First-principles data

Compound; Symmetry; Theory; Result
Si₃GeO₈; P-4; DFT-HSE06; computed band gap 7.19 eV
Ti₆Mn₅Co; Immm; DFT-r2SCAN; "log moment slope with log volume 5.89; hydrostatic bulk modulus 95.8 GPa"
Ti₂MnCo; P4/mmm; DFT-r2SCAN; formation energy -0.27 eV per atom
CuBSe₂; C2/m; DFT-r2SCAN; "shear modulus 22.3 GPa; Young's modulus 56.2 GPa; Poisson ratio 0.26; density 5.20 g/cm³; hydrostatic bulk modulus 34.4 GPa; universal anisotropy index 1.5"